Computed values

crystal  symmetry  case  theory  result
CaLa3Pt2  Pmc21  -  r²SCAN  density of states at the Fermi level with spin-orbit coupling 0.87 per eV per atom; cohesive energy Ec including the spin-orbit interaction 4.85 eV per atom
TaMo2  I4/mmm  -  r²SCAN  Im ε_inter at ħω = 0.5 eV 42; Im ε_inter at ħω = 0.75 eV 37; Im ε_inter at ħω = 1 eV 42; Im ε_inter at ħω = 1.25 eV 35; Im ε_inter at ħω = 1.5 eV 30; Im ε_inter at ħω = 2 eV 24
Zr4CON2  P2/m  -  r²SCAN  Zr 4d partial density of states at the Fermi level per eV per Zr atom 0.45; C 2p partial density of states at the Fermi level per eV per C atom 0.094; O 2p partial density of states at the Fermi level per eV per O atom 0.069; N 2p partial density of states at the Fermi level per eV per N atom 0.091
Mg2PtCu3  R-3m  -  r²SCAN  density of states at the Fermi level with spin-orbit coupling 0.25 per eV per atom; cohesive energy Ec including the spin-orbit interaction 3.75 eV per atom
V13Fe2  P-1  -  r²SCAN  electric field gradient (EFG) Vzz at iron nuclei 1.71 ×10²¹ V/m²; EFG asymmetry parameter η at the Fe site 0.51
CuTa2O6  C2/m  -  r²SCAN  band gap pressure coefficient -1.2 meV/GPa; calculated hydrostatic deformation potential of the gap (dE_g/dlnV) 0.15 eV; calculated volume deformation potential of the minimum direct band gap 0.05 eV; d ln M/d ln V 0.08; B 125 GPa
Y2NiSnSe6  Pnma  -  r2SCAN+rVV10  mass per unit volume 5.94 g cm⁻³; E_hull (compound itself excluded from the hull) 52 meV per atom; cohesive energy (E_coh) 4.58 eV per atom; DOS at the Fermi level 0.20 per eV per atom
HfTi3Nb2  C2/m  -  r²SCAN  closest Ti–Ti contact distance 2.68 Å; closest Nb–Nb contact distance 2.69 Å; dNN(Hf–Ti) 2.90 Å
ScZrNb4Cu3  P4/nmm  -  r²SCAN  bulk resistivity at room temperature 51.9 micro-ohm cm
V3TeI4Br3  P1  -  r2SCAN+U+rVV10  hole effective mass at 19° from the c* axis 1.5 m_e; effective mass of holes at 14° to the b-axis 2.5 m_e; valence-band hole effective mass at an angle of 18° to the reciprocal axis a* 7.8 m_e
As2O2Te  I4/mmm  -  r²SCAN  lowest zone-centre optic mode frequency (negative when imaginary) -260.0 cm-1
Ba3RhSe5  P-62c  -  r²SCAN  calculated lowest direct bandgap 1.34 eV
Sr8In2Ga  C2/m  -  r²SCAN  d ln M/d ln V 1.75; B 19.4 GPa
NaTaWN4  Pnma  -  r²SCAN  cell volume per atom 12.9 Å³/atom
CeSF  P4/nmm  +1.5% biaxial strain in (001), no Poisson relaxation  PBEsol  magnetic moment 0.31 μB/atom
Ba6Te5Se  C2/m  -  r2SCAN+SOC  electrical conductivity per relaxation time σ/τ of the undoped material in its most conductive direction at 900 K 0.00020 ×10¹⁸ per Ω m s; second-highest principal conductivity over scattering time at 900 K without doping 0.00020 ×10¹⁸ per Ω m s; σ3/τ (undoped, 900 K) 0.00019 ×10¹⁸ per Ω m s